{"compound": "Hf4S2Se5Te", "space_group": "Pm, No. 6", "system": "substitutional As impurity at the Se site (site 4 of 5), 1 of 20 replaced", "method": "SevenNet-0+D3(BJ) (machine-learned potential)", "substitution energy [eV]": 1.69}
{"compound": "inverse Heusler Fe2CoGe", "system": "substitutional Bi impurity at the Co site, 1 of 8 replaced", "method": "DFT-PBEsol", "remark": "doubtful", "substitution energy [eV]": 5.10}
{"compound": "RbTlIn2I4", "space_group": "P2/m, No. 10", "system": "substitutional Cd impurity at the Tl site, 1 of 4 replaced", "method": "r2SCAN+SOC", "remark": "doubtful: it includes the strain energy of another functional's geometry", "substitution energy [eV]": 1.36}
{"compound": "KZnAs", "space_group": "P-6m2, No. 187", "system": "substitutional S impurity at the As site, 1 of 12 replaced", "method": "PET-OMat-S (machine-learned potential)", "substitution energy [eV]": -0.60}
{"compound": "AgGa3As2Se2", "space_group": "P-4m2, No. 115", "system": "substitutional Ca impurity at the Ag site, 1 of 4 replaced", "method": "PET-OMAD-S (machine-learned potential)", "substitution energy [eV]": -2.75}
{"compound": "MgZn3Sn2O8", "space_group": "C2/m, No. 12", "system": "substitutional S impurity at the O site (next to 1 Mg, 2 Sn and 1 Zn), 1 of 16 replaced", "method": "BEEF-vdW", "remark": "doubtful: it includes the strain energy of another functional's geometry", "substitution energy [eV]": 2.94}
{"compound": "SrSiO3", "space_group": "P-1, No. 2", "system": "substitutional H impurity at the O site (site 7 of 9), 1 of 18 replaced", "method": "DFT (LDA)", "remark": "doubtful: it includes the strain energy of another functional's geometry", "substitution energy [eV]": 7.30}
{"compound": "Heusler MnCo2Si", "space_group": "Fm-3m, No. 225", "system": "substitutional Na impurity at the Si site, 1 of 8 replaced", "method": "DFT-r2SCAN", "substitution energy [eV]": 5.30}
{"compound": "Ti3Mo3PtAl", "space_group": "R3, No. 146", "system": "substitutional Cd impurity at the Al site, 1 of 4 replaced", "method": "OFR2", "remark": "doubtful: it includes the strain energy of another functional's geometry", "substitution energy [eV]": 1.54}
{"compound": "Ba2CuSi2O7", "space_group": "P-421m", "system": "Cl substituting for O (site 1 of 3), 1 in 28", "method": "DFT-r2SCAN", "substitution energy [eV]": 4.05}
{"compound": "Pb4SnSe2Te3", "space_group": "C2/m, No. 12", "system": "substitutional As impurity at the Te site (site 2 of 2), 1 of 9 replaced", "method": "DFT (LDA)", "remark": "doubtful: it includes the strain energy of another functional's geometry", "substitution energy [eV]": 1.12}
{"compound": "Ni3V2O8", "space_group": "Cmce, No. 64", "system": "substitutional Ga impurity at the vanadium site, 1 of 4 replaced", "method": "optPBE-vdW", "remark": "doubtful: it includes the strain energy of another functional's geometry", "substitution energy [eV]": 3.99}
{"compound": "Hf2PdSi2", "space_group": "C2/m, No. 12", "system": "substitutional Ge impurity at the Si site (next to 5 Hf, 3 Pd and 1 Si), 1 of 12 replaced", "method": "BEEF-vdW", "remark": "doubtful: it includes the strain energy of another functional's geometry", "substitution energy [eV]": 0.62}
{"compound": "Y2Sc3In2N7", "space_group": "R3m, No. 160", "system": "substitutional S impurity at the N site (site 3 of 7), 1 of 21 replaced", "method": "optB88-vdW", "remark": "doubtful: it includes the strain energy of another functional's geometry", "substitution energy [eV]": 0.73}
{"compound": "Y4InS2", "space_group": "P2_1/m, No. 11", "system": "substitutional Sn impurity at the In site, 1 of 4 replaced", "method": "r2SCAN+SOC", "remark": "doubtful: it includes the strain energy of another functional's geometry", "substitution energy [eV]": -0.48}
{"compound": "stannite Cu2ZnSnSe4", "system": "substitutional Rh impurity at the Sn site, 1 of 4 replaced", "method": "PET-OMat-S+D3(BJ) (machine-learned potential)", "substitution energy [eV]": 1.51}
{"compound": "Hf2MoZn2", "space_group": "Cmmm, No. 65", "system": "substitutional W impurity at the Mo site, 1 of 7 replaced", "method": "DFT-PBEsol", "substitution energy [eV]": 0.32}
{"compound": "AgInTe2", "space_group": "I-42d", "system": "Pb substituting for In, 1 in 8", "method": "r2SCAN+rVV10", "substitution energy [eV]": 1.04}
{"compound": "Ba3Cr2O8", "space_group": "R-3m, No. 166", "system": "substitutional W impurity at the Cr site, 1 of 4 replaced", "method": "vdW-DF2", "remark": "doubtful: it includes the strain energy of another functional's geometry", "substitution energy [eV]": -0.69}
{"compound": "Hf6FeTe2", "space_group": "P31m, No. 157", "system": "substitutional Cl impurity at the Te site, 1 of 6 replaced", "method": "DFT-HSE06", "remark": "doubtful: it includes the strain energy of another functional's geometry", "substitution energy [eV]": 1.97}
{"compound": "Ta2Ru5Al3", "space_group": "P-1, No. 2", "system": "substitutional Si impurity at the Al site (site 1 of 2), 1 of 9 replaced", "method": "DFT-HSE06", "substitution energy [eV]": -0.19}
{"compound": "Sc8As3Se4", "space_group": "C2/m, No. 12", "system": "substitutional Ga impurity at the As site (site 2 of 2), 1 of 6 replaced", "method": "DFT-r2SCAN", "substitution energy [eV]": 2.14}
{"compound": "WMoSeTe3", "space_group": "Pmm2, No. 25", "system": "substitutional Sb impurity at the Te site (site 1 of 3), 1 of 12 replaced", "method": "DFT (LDA)", "remark": "doubtful: it includes the strain energy of another functional's geometry", "substitution energy [eV]": 1.13}
{"compound": "Sc2In3AlN6", "space_group": "P2/m, No. 10", "system": "substitutional Ge impurity at the In site (site 1 of 2), 1 of 6 replaced", "method": "DFT-PBEsol", "substitution energy [eV]": 0.59}
{"compound": "ZrSiO4", "space_group": "I41/amd", "system": "As substituting for O, 1 in 32", "method": "MACE-MPA-0 (machine-learned potential)", "substitution energy [eV]": 7.80}
{"compound": "GeSe2", "space_group": "I-42d, No. 122", "system": "substitutional Si impurity at the Ge site, 1 of 16 replaced", "method": "r2SCAN+D3(BJ)", "substitution energy [eV]": -0.61}
{"compound": "InGaSb2", "space_group": "C222", "system": "Cd substituting for In, 1 in 8", "method": "OFR2", "remark": "doubtful: it includes the strain energy of another functional's geometry", "substitution energy [eV]": 0.09}
{"compound": "beta-Bi2Ti4O11", "system": "substitutional In impurity at the Ti site (site 2 of 2), 1 of 8 replaced", "method": "DFT-HSE06", "remark": "doubtful: it includes the strain energy of another functional's geometry", "substitution energy [eV]": 7.86}
{"compound": "D88 Zr5Si3", "system": "substitutional Fe impurity at the Si site, 1 of 12 replaced", "method": "DFT-PBEsol", "substitution energy [eV]": 2.85}
{"compound": "PtPdSi", "space_group": "Pm, No. 6", "system": "substitutional As impurity at the Si site (site 3 of 3), 1 of 12 replaced", "method": "DFT-PBEsol", "substitution energy [eV]": 1.57}
{"compound": "Sc3Rh4Ga", "space_group": "R-3m, No. 166", "system": "substitutional Al impurity at the Ga site, 1 of 4 replaced", "method": "r2SCAN+rVV10", "remark": "doubtful: it includes the strain energy of another functional's geometry", "substitution energy [eV]": -0.44}
{"compound": "ScIr2Ga4", "space_group": "R-3m, No. 166", "system": "substitutional Zn impurity at the Ga site (10-fold site), 1 of 16 replaced", "method": "DFT-HSE06", "substitution energy [eV]": 0.54}